Calculated properties

According to TASK, pyrite-type GeN₂ (-3% strain applied along the [111] axis) (remark: doubtful) has a m_e* of 0.52 mₑ.
At the r²SCAN+U level, La4MgMo2O12 (space group P-1) shows a m_e* of 4.30 mₑ.
According to r²SCAN+rVV10, C₁₆H₁₄OS (space group No. 7) has a m_e* of 5.10 mₑ.
At the r²SCAN level, CsOsP₂O₈ (space group No. 147) shows a m_e* of 3.40 mₑ.
At the r²SCAN level, HgLa₂O₄ (space group No. 12) shows a m_e* of 1.40 mₑ.
At the HSE06+SOC level, Bi₄GeS₇ (space group No. 8) shows a m_e* of 0.25 mₑ.
At the GGA-PBEsol level, SnBa₄GeSeS₇ (space group No. 1) shows a m_e* of 0.46 mₑ.
At the r²SCAN+U level, WRb₂ClF₆ (space group No. 1) shows a m_e* of 28.00 mₑ.
According to r²SCAN+U, Pd₃Mn₂O₈ (space group No. 12) has a m_e* of 1.50 mₑ.
At the r²SCAN level, rock-salt aluminum nitride (uniaxial strain ∥ [110]: -3%, transverse dimensions constant) shows a m_e* of 0.36 mₑ.
According to r²SCAN+rVV10, B₃N₃H₃Br₃ (space group No. 62) has a m_e* of 1.60 mₑ.
At the GGA-PBEsol level, Ag4CuCl5 (space group R3m) (+0.8% biaxial strain in the (0001) plane) (remark: doubtful: the gap is so narrow that the bands may be inverted) shows a m_e* of 0.22 mₑ.
At the r²SCAN+rVV10 level, TlHgAt (space group No. 129) shows a m_e* of 0.17 mₑ.
At the r²SCAN+U level, CrAlNiO₄ (space group No. 91) shows a m_e* of 1.90 mₑ.
According to r²SCAN+U, FeCrV4O12 (space group C2) has a m_e* of 3.70 mₑ.
At the GLLB-SC level, Mg₃BeS₄ (space group No. 121) (fixed BeCd₃S₄ cell) shows a m_e* of 0.30 mₑ.
At the r²SCAN+rVV10 level, InSrTlCl₆ (space group No. 163) shows a m_e* of 1.90 mₑ.
At the r²SCAN+rVV10 level, Na2PuSn3Se6 (space group C2/m) shows a m_e* of 4.10 mₑ.
At the r²SCAN level, GaInB₂N₄ (space group No. 156) shows a m_e* of 0.35 mₑ.
According to TPSS, Mg₂Cs₂PSb (space group No. 99) has a m_e* of 0.35 mₑ.
According to r²SCAN+U, V₃PaO₆ (space group No. 146) has a m_e* of 3.20 mₑ.
At the HSE level, red lead (space group No. 55) shows a m_e* of 0.47 mₑ.
At the r²SCAN+rVV10 level, C12H13FO4 (space group P21) shows a m_e* of 7.40 mₑ.
At the r²SCAN level, sodium niobate (space group No. 33) shows a m_e* of 0.71 mₑ.
According to r²SCAN+rVV10, CsLiCe2S4 (space group Cmcm) has a m_e* of 1.00 mₑ.
According to r²SCAN, SnMgSr₂S₅ (space group No. 36) has a m_e* of 0.32 mₑ.
According to r²SCAN, strontium peroxide (space group No. 205) has a m_e* of 1.80 mₑ.
According to r²SCAN, Cs3WH7 (space group Fmm2) has a m_e* of 1.10 mₑ.
According to r²SCAN, MgSc2O4 (space group Cmce) (on the lattice of MgLu2O4) has a m_e* of 1.24 mₑ.
According to r²SCAN, NdPrS₂F₂ (space group No. 99) has a m_e* of 0.40 mₑ.
At the LDA level, α-aluminum hydride (at 10 GPa) shows a m_e* of 0.33 mₑ.
At the r²SCAN+rVV10 level, B₈P₄Br₆ (space group No. 2) shows a m_e* of 2.90 mₑ.